DFT (r2SCAN) run on Mg3(OH)2F4 [Pnnm] finished: energy above hull = 0.0 meV/atom, cohesive energy = 4.68 eV/atom, density = 2.92 g/cm³
r²SCAN+rVV10 run on Al2BaSe4 [P4/nbm, tetragonal] finished: energy above hull = 0.0 meV/atom, cohesive energy = 4.45 eV/atom, density = 4.23 g/cm³; vs expt.: Al2BaSe4 (P4/nnc): density 4.18 g/cm³ (directly measured density)
DFT (r2SCAN) run on RbGdO2 [R-3m] finished: energy above hull = 0.0 meV/atom, cohesive energy = 5.48 eV/atom, density = 6.44 g/cm³
r²SCAN+rVV10 run on ZrVAt6 [P-31m] finished: energy above hull = 0.0 meV/atom, density = 7.26 g/cm³, formation energy with spin-orbit coupling = -0.594 eV/atom
DFT (r2SCAN) run on ReKCs4O6 [C2/m, monoclinic] finished: energy above hull = 14 meV/atom, cohesive energy = 4.11 eV/atom, density = 5.63 g/cm³, formation energy with spin-orbit coupling = -1.762 eV/atom
r²SCAN+rVV10 run on PtCo2Cs2Se4 [Fmmm, orthorhombic] finished: energy above hull = 58 meV/atom, cohesive energy = 3.88 eV/atom, density = 6.16 g/cm³, formation energy with spin-orbit coupling = -0.703 eV/atom
r²SCAN+rVV10 run on NaK2AsI6 [R3, rhombohedral] finished: energy above hull = 47 meV/atom, cohesive energy = 2.48 eV/atom, density = 3.99 g/cm³, formation energy with spin-orbit coupling = -0.992 eV/atom
DFT (r2SCAN) run on Ga2Ag2TeS3 [C2, monoclinic] finished: energy above hull = 25 meV/atom, cohesive energy = 3.35 eV/atom, density = 5.10 g/cm³, formation energy with spin-orbit coupling = -0.532 eV/atom
r²SCAN+rVV10 run on Na2Ir(OH)6 [P-1] finished: energy above hull = 21 meV/atom, cohesive energy = 3.95 eV/atom, density = 4.25 g/cm³, formation energy with spin-orbit coupling = -1.224 eV/atom, cohesive energy with spin-orbit coupling = 3.91 eV/atom
r²SCAN+rVV10 run on C18H26Lu2N2O20 [P-1, triclinic] finished: energy above hull = 116 meV/atom, cohesive energy = 4.99 eV/atom, density = 2.40 g/cm³
r²SCAN+rVV10 run on AgAt [F-43m, cubic] finished: energy above hull = 60 meV/atom, density = 7.03 g/cm³, formation energy with spin-orbit coupling = 0.002 eV/atom
r²SCAN+rVV10 run on Ga2TlNaTe4 [I422, tetragonal] finished: energy above hull = 0.0 meV/atom, cohesive energy = 3.02 eV/atom, density = 6.18 g/cm³, formation energy with spin-orbit coupling = -0.554 eV/atom
r²SCAN+rVV10 run on KRbSiTe3 [P-1, triclinic] finished: energy above hull = 14 meV/atom, cohesive energy = 3.13 eV/atom, density = 3.84 g/cm³, formation energy with spin-orbit coupling = -0.778 eV/atom
r²SCAN+rVV10 run on Ga2MgH2F6 [P-3m1, trigonal] finished: energy above hull = 81 meV/atom, cohesive energy = 4.03 eV/atom, density = 2.99 g/cm³
r²SCAN+rVV10 run on C10H6N4O4 [P21/c, monoclinic] finished: energy above hull = 499 meV/atom, cohesive energy = 5.10 eV/atom, density = 1.68 g/cm³
r²SCAN+rVV10 run on C7H14Cl2N4O2Zn [P-1, triclinic] finished: energy above hull = 228 meV/atom, cohesive energy = 4.21 eV/atom, density = 1.78 g/cm³
DFT (r2SCAN) run on KCs3Te2O8 [P-3m1, trigonal] finished: energy above hull = 0.0 meV/atom, cohesive energy = 3.69 eV/atom, density = 4.35 g/cm³, formation energy with spin-orbit coupling = -1.529 eV/atom
r²SCAN+rVV10 run on BiAcK2Te4 [P2/m, monoclinic] finished: energy above hull = 19 meV/atom, cohesive energy = 3.51 eV/atom, density = 5.50 g/cm³, formation energy with spin-orbit coupling = -1.190 eV/atom
DFT (r2SCAN) run on AgHfB2O6 [C2/c, monoclinic] finished: energy above hull = 95 meV/atom, cohesive energy = 6.24 eV/atom, density = 6.12 g/cm³, formation energy with spin-orbit coupling = -2.377 eV/atom
DFT (r2SCAN) run on SrGeIrO6 [P-31c, trigonal] finished: energy above hull = 4 meV/atom, cohesive energy = 5.03 eV/atom, density = 6.16 g/cm³, formation energy with spin-orbit coupling = -1.726 eV/atom
DFT (r2SCAN) run on Cs2TlYF6 [Fm-3m] finished: energy above hull = 18 meV/atom, cohesive energy = 4.63 eV/atom, density = 4.98 g/cm³, formation energy with spin-orbit coupling = -3.324 eV/atom
r²SCAN+U run on CaNi3(P2O7)2 [P21/c] finished: energy above hull = 0.0 meV/atom, density = 3.87 g/cm³
DFT (r2SCAN) run on Zn4LiP3 [R-3m, rhombohedral] finished: energy above hull = 31 meV/atom, cohesive energy = 2.59 eV/atom, density = 4.32 g/cm³
r²SCAN+rVV10 run on C14H18CoN12O8 [P-1, triclinic] finished: energy above hull = 236 meV/atom, cohesive energy = 4.75 eV/atom, density = 1.73 g/cm³